Computed values

- Ca2Ir4CuGe3 (space group P-4m2): DFT-r2SCAN occupation n_5d per Ir atom 8.3, barycentre of the filled part of the Ir 5d band referenced to the Fermi energy -2.83 eV, occupation n_3d per Cu atom 9.7, barycentre of the filled part of the Cu 3d band referenced to the Fermi energy -2.85 eV, occupation n_4s per Ge atom 1.5, barycentre of the filled part of the Ge 4s band referenced to the Fermi energy -9.60 eV
- trigonal TlGeSbO₆ (space group P-31c, no. 163): DFT-r2SCAN occupation n_4p per Ge atom 0.9, DOS-weighted average of E − E_VBM over occupied Ge 4p states -4.06 eV, occupation n_5s per Sb atom 0.7, DOS-weighted average of E − E_VBM over occupied Sb 5s states -7.61 eV, occupation n_5p per Sb atom 1.1, DOS-weighted average of E − E_VBM over occupied Sb 5p states -4.15 eV
- Nb3Rh2Pt3 (space group Pmmm): DFT-r2SCAN occupation n_4d per Nb atom 4.1, barycentre of the filled part of the Nb 4d band referenced to the Fermi energy -2.93 eV, occupation n_4d per Rh atom 8.2, barycentre of the filled part of the Rh 4d band referenced to the Fermi energy -3.05 eV, occupation n_5d per Pt atom 8.8, barycentre of the filled part of the Pt 5d band referenced to the Fermi energy -4.22 eV
- tetragonal USnN (space group P4/nmm, no. 129): DFT-r2SCAN occupation n_6d per U atom 2.0, barycentre of the filled part of the U 6d band referenced to the Fermi energy -3.92 eV, occupation n_5f per U atom 2.8, barycentre of the filled part of the U 5f band referenced to the Fermi energy -1.28 eV, occupation n_5s per Sn atom 1.4, barycentre of the filled part of the Sn 5s band referenced to the Fermi energy -6.94 eV
- cubic Ra₂ScUO₆ (space group Fm-3m, no. 225): r2SCAN+U occupation n_2p per O atom 4.9, DOS-weighted average of E − E_VBM over occupied O 2p states -2.72 eV
- monoclinic Pd₃Pt₂Sb₂ (space group C2/m, no. 12): DFT-r2SCAN occupation n_4d per Pd atom 9.4, barycentre of the filled part of the Pd 4d band referenced to the Fermi energy -3.21 eV, occupation n_5d per Pt atom 9.1, barycentre of the filled part of the Pt 5d band referenced to the Fermi energy -3.53 eV, occupation n_5s per Sb atom 1.6, barycentre of the filled part of the Sb 5s band referenced to the Fermi energy -10.45 eV
- orthorhombic VMn₂NiP₂ (space group Pmc2₁, no. 26): DFT-r2SCAN occupation n_3d per V atom 4.1, barycentre of the filled part of the V 3d band referenced to the Fermi energy -2.12 eV, occupation n_3d per Mn atom 5.8, barycentre of the filled part of the Mn 3d band referenced to the Fermi energy -2.72 eV, occupation n_3d per Ni atom 8.8, barycentre of the filled part of the Ni 3d band referenced to the Fermi energy -2.78 eV
- hexagonal SrGaSi (space group P-6m2, no. 187): DFT-r2SCAN occupation n_4s per Ga atom 1.1, barycentre of the filled part of the Ga 4s band referenced to the Fermi energy -7.75 eV, occupation n_4p per Ga atom 2.7, barycentre of the filled part of the Ga 4p band referenced to the Fermi energy -3.32 eV, occupation n_3p per Si atom 3.3, barycentre of the filled part of the Si 3p band referenced to the Fermi energy -3.21 eV
- triclinic C₁₃H₂₀BNO₂ (space group P-1, no. 2): r2SCAN+rVV10 occupation n_2p per O atom 4.7, DOS-weighted average of E − E_VBM over occupied O 2p states -3.24 eV, occupation n_2p per N atom 3.6, DOS-weighted average of E − E_VBM over occupied N 2p states -5.96 eV
- rhombohedral Mg₂ScCr₃Se₈ (space group R-3m, no. 166): DFT-r2SCAN occupation n_3d per Sc atom 1.6, occupation n_3d per Cr atom 4.7, DOS-weighted average of E − E_VBM over occupied Cr 3d states -1.97 eV, occupation n_4p per Se atom 4.9, DOS-weighted average of E − E_VBM over occupied Se 4p states -2.44 eV
- monoclinic Tl₂Se₃ (thallium(III) selenide) (space group C2/c, no. 15): r2SCAN+rVV10 occupation n_6s per Tl atom 1.8, DOS-weighted average of E − E_VBM over occupied Tl 6s states -4.69 eV, occupation n_6p per Tl atom 1.1, occupation n_4p per Se atom 4.2, DOS-weighted average of E − E_VBM over occupied Se 4p states -2.59 eV
- monoclinic BaMg₃Zn₂ (space group C2/m, no. 12): DFT-r2SCAN occupation n_5p per Ba atom 6.0, barycentre of the filled part of the Ba 5p band referenced to the Fermi energy -13.87 eV, occupation n_3d per Zn atom 10, barycentre of the filled part of the Zn 3d band referenced to the Fermi energy -7.26 eV
- orthorhombic VNiZn (space group Pmmn, no. 59): DFT-r2SCAN occupation n_3d per V atom 4.0, barycentre of the filled part of the V 3d band referenced to the Fermi energy -2.14 eV, occupation n_3d per Ni atom 8.9, barycentre of the filled part of the Ni 3d band referenced to the Fermi energy -2.46 eV, occupation n_3d per Zn atom 10, barycentre of the filled part of the Zn 3d band referenced to the Fermi energy -7.82 eV
- monoclinic KNaAs₂O₆ (space group C2/c, no. 15): DFT-r2SCAN occupation n_3p per K atom 6.0, DOS-weighted average of E − E_VBM over occupied K 3p states -10.55 eV, occupation n_4s per As atom 0.5, DOS-weighted average of E − E_VBM over occupied As 4s states -8.29 eV, occupation n_4p per As atom 1.3, DOS-weighted average of E − E_VBM over occupied As 4p states -4.44 eV
- Ti2FeAu (space group P4/mmm): DFT-r2SCAN occupation n_3d per Ti atom 2.9, barycentre of the filled part of the Ti 3d band referenced to the Fermi energy -2.02 eV, occupation n_3d per Fe atom 6.8, barycentre of the filled part of the Fe 3d band referenced to the Fermi energy -2.31 eV, occupation n_5d per Au atom 9.6, barycentre of the filled part of the Au 5d band referenced to the Fermi energy -5.39 eV
- orthorhombic LaPd₂CuGa₂ (space group Cmmm, no. 65): DFT-r2SCAN occupation n_5d per La atom 2.1, barycentre of the filled part of the La 5d band referenced to the Fermi energy -2.66 eV, occupation n_4f per La atom 0.2, barycentre of the filled part of the La 4f band referenced to the Fermi energy -2.24 eV, occupation n_4d per Pd atom 9.3, barycentre of the filled part of the Pd 4d band referenced to the Fermi energy -3.55 eV
- cubic strontium chloride: r2SCAN+rVV10 occupation n_3p per Cl atom 5.8, DOS-weighted average of E − E_VBM over occupied Cl 3p states -1.31 eV
- orthorhombic Zr₂Rh₅Sb (space group Pbam, no. 55): DFT-r2SCAN occupation n_4d per Zr atom 2.8, barycentre of the filled part of the Zr 4d band referenced to the Fermi energy -3.37 eV, occupation n_4d per Rh atom 8.4, barycentre of the filled part of the Rh 4d band referenced to the Fermi energy -2.88 eV, occupation n_5s per Sb atom 1.4, barycentre of the filled part of the Sb 5s band referenced to the Fermi energy -11.20 eV
- rhombohedral Mg₃Pd₂In₂ (space group R-3m, no. 166): DFT-r2SCAN occupation n_4d per Pd atom 9.5, barycentre of the filled part of the Pd 4d band referenced to the Fermi energy -3.41 eV, occupation n_5s per In atom 1.4, barycentre of the filled part of the In 5s band referenced to the Fermi energy -5.91 eV, occupation n_5p per In atom 2.9, barycentre of the filled part of the In 5p band referenced to the Fermi energy -2.76 eV
- CaMnFeAs2 (space group I-4m2): DFT-r2SCAN occupation n_3d per Mn atom 5.7, barycentre of the filled part of the Mn 3d band referenced to the Fermi energy -2.81 eV, occupation n_3d per Fe atom 6.7, barycentre of the filled part of the Fe 3d band referenced to the Fermi energy -2.99 eV, occupation n_4s per As atom 1.7, barycentre of the filled part of the As 4s band referenced to the Fermi energy -11.36 eV
- orthorhombic Ca₆MgIn₅ (space group Cmmm, no. 65): DFT-r2SCAN occupation n_5s per In atom 1.6, barycentre of the filled part of the In 5s band referenced to the Fermi energy -5.24 eV, occupation n_5p per In atom 2.9, barycentre of the filled part of the In 5p band referenced to the Fermi energy -1.45 eV
- monoclinic Y₄SbAs₂Te (space group P2/m, no. 10): r2SCAN+rVV10 occupation n_4d per Y atom 2.0, occupation n_5s per Sb atom 1.5, barycentre of the filled part of the Sb 5s band referenced to the Fermi energy -9.59 eV, occupation n_5p per Sb atom 3.9, barycentre of the filled part of the Sb 5p band referenced to the Fermi energy -2.61 eV, occupation n_4s per As atom 1.5
- Ca5Ir2Bi (space group I4/mcm): DFT-r2SCAN occupation n_5d per Ir atom 8.8, barycentre of the filled part of the Ir 5d band referenced to the Fermi energy -1.93 eV, occupation n_6s per Bi atom 1.9, barycentre of the filled part of the Bi 6s band referenced to the Fermi energy -10.91 eV, occupation n_6p per Bi atom 4.8, barycentre of the filled part of the Bi 6p band referenced to the Fermi energy -2.37 eV
- orthorhombic Sc₂Ru₂Ga (space group Immm, no. 71): DFT-r2SCAN occupation n_4p per Ga atom 2.3, barycentre of the filled part of the Ga 4p band referenced to the Fermi energy -3.04 eV